Formula & Space group & System & Method & Remark & Result \\
\hline
ThAg$_2$Rb$_2$Se$_4$ & C2/m, no. 12 & - & r2SCAN+rVV10 & - & energy above hull 0.0 meV/atom; cohesive energy 4.10 eV/atom; density 6.04 g/cm³; formation energy with spin-orbit coupling -1.306 eV/atom \\
thorium tetraboride & P4/mbm, no. 127 & - & DFT (r2SCAN) & - & bulk modulus 204 GPa \\
Zn$_3$Pd$_4$La$_2$Ge & P$\bar{4}$m2, no. 115 & - & DFT (r2SCAN) & - & width of hyperbolic range 0.00 eV; mean interband ε2 from 800 to 2500 nm 42 \\
zinc-blende ZnSe & F-43m & Al on Zn's site next to interstitial H & DFT (r2SCAN) & - & binding energy (positive if they attract) (Al_Zn(+1) + H_i(+1) → Al_Zn–H_i(+2)) -0.48 eV; binding energy (positive if they attract) (Al_Zn(+1) + H_i(-1) → Al_Zn–H_i(0)) 0.99 eV \\
OsScBiO$_6$ & P$\bar{3}$1c, no. 163 & - & DFT (r2SCAN) & - & field gradient Vzz (Bi) -6.68 ×10²¹ V/m²; field gradient's asymmetry (Bi) 0.00; quadrupole coupling size (Bi) 68.1 MHz; highest NQR line (Bi) 11.4 MHz; field gradient Vzz (Sc) 1.52 ×10²¹ V/m²; field gradient's asymmetry (Sc) 0.00 \\
Hf$_3$Se$_2$ & P$\bar{3}$m1, no. 164 & - & DFT (r2SCAN) & - & density 9.49 g/cm³; energy above competing phases 446 meV/atom; cohesive energy 5.52 eV/atom; states at Fermi level 0.69 per eV per atom \\
Sc2AsP & R-3m & - & DFT (r2SCAN) & - & shear modulus 65 GPa; Young's modulus 160 GPa \\
FeCo3Si4 & R3 & As substituting for Si (next to 6 Co, 1 Fe and 6 Si), 1 in 16 & DFT (PBEsol) & - & density of states within about 0.4 eV of the Fermi level 0.623 states/eV per atom; spin polarisation near the Fermi level -14.97 %; net spin moment of the cell 2.397 μB; largest spin moment on one atom 0.301 μB \\
ZnZr$_2$N & P6$_3$/mmc, no. 194 & - & DFT (r2SCAN) & - & absorption of a small sphere in water (400 to 700 nm) 16 μm²/μm³; absorption of a small sphere in water (700 to 1350 nm) 5.3 μm²/μm³ \\
Rh$_2$BaGeP & Fmm2, no. 42 & - & PBEsol+DMFT & - & largest lasting moment of a d shell in the paramagnet 0.041 μB; largest instantaneous moment of a d shell 1.189 μB; mass enhancement of the quasiparticles 1.043 \\
GaZn$_2$Au$_2$Ca & P$\bar{3}$m1, no. 164 & - & DFT (r2SCAN) & - & formation energy -0.42 eV/atom \\
InZn$_2$AgTe$_4$ & I$\bar{4}$, no. 82 & temperature: 900, bands: hse06, carriers: electrons, doping: 19 & strained cells' stresses (r2SCAN) & - & longitudinal modulus, as AMSET was given it 71 GPa \\
chalcopyrite MgSiAs2 & I-42d & - & HSE06 with spin–orbit coupling & - & undoped Seebeck coefficient (900 K) -294 μV/K \\
TiP/CdSe(0001) Schottky junction & - & - & r2SCAN with HSE06 band edges & this method failed its lab check & electron barrier -0.25 eV; hole barrier 1.66 eV \\
alpha-tetrafluoromethane & C2/c, no. 15 & at 0.5 GPa & r2SCAN+D3(BJ) & doubtful & hole mass (harmonic mean over directions) 7.524 m_e \\
GaLaTe$_2$ (011) surface & P2$_1$/m, no. 11 & - & DFT (r2SCAN) & - & surface energy 0.39 J/m2 \\
WAl$_2$O$_6$ & P$\bar{3}$1m, no. 162 & at 5 GPa & DFT (LDA) & - & calculated band gap 2.42 eV \\
Li$_{10}$B$_{14}$O$_{25}$Cl$_2$ & F23, no. 196 & - & r2SCAN with spin–orbit coupling & - & valence spin splitting 2 meV; conduction spin splitting 0.00 meV \\
HfB$_2$(10$\bar{1}$1) [P6/mmm] on AlSb(110) [F$\bar{4}$3m] & - & - & r2SCAN+rVV10 & - & shortest distance across 2.09 Å; interface dipole 0.06 eV \\
ReMo$_2$WSe$_8$ & Pm, no. 6 & free-standing 2D crystal, number of layers: 3 & HSE06+D3(BJ) & - & calculated band gap 0.00 eV \\
rubidium tetraiodozincate (001) surface & P2$_1$/m, no. 11 & terminated by Rb over I, from the bulk band edges & hybrid DFT (HSE06) & - & surface ionization energy 5.74 eV \\
Nb(110)–ZrO$_2$(100) (polar orthorhombic hafnia structure) interface & - & - & r2SCAN+rVV10 with HSE06 band edges & - & electron barrier 1.24 eV \\
BiPtEr & F$\bar{4}$3m, no. 216 & - & DFT (r2SCAN) & - & interband ε2 (3 eV) 16; interband ε2 (5 eV) 10 \\
Pt$_2$RhTa$_3$ & P4/mmm, no. 123 & - & DFT (r2SCAN) & - & states at the Fermi level per eV per atom of its element (Ta 5d) 0.85; states at the Fermi level per eV per atom of its element (Rh 4d) 0.30; states at the Fermi level per eV per atom of its element (Pt 5d) 0.22 \\
MnMg$_7$ & P$\bar{6}$m2, no. 187 & - & r2SCAN with spin–orbit coupling & - & magnetic anisotropy field 0.15 T; magnetic hardness parameter 0.51; bound on the energy product 17 kJ/m³; spin magnetisation 0.29 T \\
Cu3Au-type Cu$_3$Pd & - & - & DFT (LDA) & - & density of states within about 0.2 eV of the Fermi level 0.374 states/eV per atom; mean Fermi velocity 7.023 10⁵ m/s \\
WFeLa$_3$O$_6$S$_3$ & P6$_3$/m, no. 176 & - & r2SCAN shifted to the HSE06 gap & - & calculated onset above band gap 0.04 eV; onset of direct absorption at 10 per μm 2.08 eV; efficiency of an ideal solar cell 0.5 μm thick by direct absorption 20.5 % \\
C13H11ClN2O2 & P-1 & - & r2SCAN with spin–orbit coupling & - & valence spin splitting 0.00 meV; valence spin splitting coefficient α 0.00 eV Å; conduction spin splitting 0.00 meV; conduction spin splitting coefficient α 0.00 eV Å \\
IrInCu$_2$O$_6$ & C2/c, no. 15 & - & r2SCAN+U & - & quadrupole coupling size (In) 184 MHz; highest NQR line (In) 30.6 MHz \\
Ni$_2$CaSrAs$_2$ & P$\bar{3}$m1, no. 164 & - & DFT (r2SCAN) & - & unscreened plasma energy of free electrons 4.28 eV; least unscreened plasma energy over polarisations 0.82 eV; lowest plasmon 2.84 eV; width of clear window above plasmon 0.00 eV; plasmonic quality −ε1/ε2 at 633 nm 0.02; sunlight absorbed by an opaque piece 49 % \\
CsRbAg2PdTe3 & Cmce & - & r2SCAN+rVV10 & - & volume 30.6 Å³/atom \\
AuSrAs & P6$_3$/mmc, no. 194 & - & DFT (r2SCAN) & - & volume 24.8 Å³/atom \\